GGA-PBE gives MgS in P6_3mc a unit cell volume of 184.5 Å³ and a number of atoms in the cell of 8.

GGA-PBEsol predicts that MoO6Re in P42_12 has a unit cell volume of 215.4 Å³ and a number of atoms in the cell of 16.

r²SCAN gives As4Be2PbSn in I-4 a unit cell volume of 365.1 Å³ and a number of formula units Z of 2.

GGA-PBEsol gives Li4BaN2 in I41/amd a unit cell volume (Z = 4) of 411.9 Å³.

GGA-PBEsol gives AuILi2 in Fm-3m a unit cell volume of 331.6 Å³ and a number of formula units Z of 4.

r²SCAN gives Ca2NiSr in C2/m a unit cell volume of 543.0 Å³ and a number of atoms in the cell of 16.

LDA predicts that Ag4BiSn in F-43m has a unit cell volume (24 atoms) of 480.5 Å³ and a volume per atom of 20.02 Å³.

r2SCAN+rVV10 predicts that BaCd2Li3P3 in R3m has a unit cell volume (hexagonal axes) of 549.5 Å³, a number of atoms in the cell of 27 and a volume per atom of 20.35 Å³.

r²SCAN gives CoLiMnO4 in P4_322 a unit cell volume of 257.6 Å³ and a number of formula units Z of 4.

r2SCAN+rVV10 gives BiCs2K in P6_3/mmc a unit cell volume (8 atoms) of 413.1 Å³.

PET-OMat-S (machine-learned potential) predicts that Ta4Cr3WN8 in P-6m2 has a unit cell volume of 159.8 Å³, a number of formula units Z of 1 and a volume per atom of 9.990 Å³.

r2SCAN+rVV10 predicts that C5H3CdN5O2 in P2_1/c has a unit cell volume of 736.0 Å³ and a number of formula units Z of 4.